First-principles data

Be3Ni in Pm-3m by DFT (r2SCAN) → total magnetic moment 0.00 μB per formula unit
Ag3Cr in I4/mmm by DFT (LDA) → net moment 0.00 μB per formula unit
MgAg2SiS4 in Pmn21 by DFT (r2SCAN) → magnetic moment 0.00 μB/formula unit
SnSeS in R3m by HSE06+D3 → net magnetic moment 0.00 μB per formula unit